Computed values

monoclinic BiRuTe in P2₁/c, no. 14; perturbation theory (r2SCAN); ε_∞ (AMSET input): 24.9